First-principles data

1. AgAl3As2Se2 (P-4m2), O on As's site: r2SCAN with HSE06 band edges spectral width of the emission at T = 300 K (h⁺ capture, initial q = 0) 0.40 eV